Task: estimate the diffusion Monte Carlo on cohesion (with LDA's fixed nodes, against r2SCAN) result for magnesium sulfate in #62.
Answer: cohesive energy correction ΔE_coh from diffusion quantum Monte Carlo -0.08 eV/atom

Task: estimate the diffusion Monte Carlo on cohesion (with LDA's fixed nodes, against r2SCAN) result for rock-salt MgSe in Fm-3m.
Answer: cohesive energy correction ΔE_coh from diffusion quantum Monte Carlo -0.04 eV/atom

Q: What does diffusion Monte Carlo on cohesion (with LDA's fixed nodes, against r2SCAN) give for Be2PN3 in #36?
A: The cohesive energy correction ΔE_coh from diffusion quantum Monte Carlo is -0.09 eV/atom.

Q: What does diffusion Monte Carlo on cohesion (with LDA's fixed nodes, against r2SCAN+rVV10) give for barium sulfate in #129?
A: The cohesive energy correction ΔE_coh from diffusion quantum Monte Carlo is -0.15 eV/atom.